Calculated properties

crystal & space group & functional & result \\
\hline
antifluorite K₂Te & - & MACE-MPA-0 (machine-learned potential) & unit-cell volume 556.3 Å³; number of atoms in the cell 12; volume per atom 46.36 Å³ \\
Bi₂Se₃ & #159 & GFN1-xTB (tight binding) & cell volume (Z = 4) 501.4 Å³ \\
CuAgPt & #156 & DFT (PBEsol) & unit cell volume (Z = 1) 43.11 Å³; volume per atom 14.37 Å³ \\
ScCaCsF₆ & #174 & DFT (r2SCAN) & volume of the conventional unit cell (9 atoms) 124.4 Å³ \\
Sn₃HfO₈ & #8 & PET-OMat-S (machine-learned potential) & volume of the conventional unit cell 350.8 Å³; number of atoms in the cell 24 \\
Nb₅Na₃O₁₀ & #38 & DFT (r2SCAN) & volume of the unit cell 443.2 Å³; number of atoms in the cell 36; volume per atom 12.31 Å³ \\
CuCsCl₂ & #154 & r2SCAN+rVV10 & unit cell volume (Z = 3) 358.0 Å³; volume per atom 29.83 Å³ \\
RaSrSb & I4/mmm & DFT (PBEsol) & unit cell volume (12 atoms) 490.0 Å³ \\
Ta2GaB & P63/mmc & hybrid DFT (HSE06) & unit cell volume (8 atoms) 118.8 Å³; volume per atom 14.85 Å³ \\
SnHfO₄ & #65 & DFT (PBEsol) & unit-cell volume (12 atoms) 147.7 Å³; volume per atom 12.31 Å³ \\
ScPO₄ & #181 & DFT (r2SCAN) & cell volume V 225.2 Å³; number of formula units Z 3 \\
MoTaHf₄Zr₂Ge₄ & #107 & DFT (PBEsol) & cell volume 437.5 Å³; number of formula units Z 2 \\
SnCdBa & #186 & WC & volume of the conventional unit cell (6 atoms) 184.6 Å³; volume per atom 30.77 Å³ \\
GaCrF₆ & #148 & DFT (PBEsol) & unit-cell volume (hexagonal axes, Z = 3) 280.3 Å³ \\
ZrScS & #129 & HISS & unit cell volume (6 atoms) 120.0 Å³ \\
ReTe2 & R3m & rev-vdW-DF2 & volume of the unit cell (hexagonal axes) 234.0 Å³; number of atoms in the cell 9 \\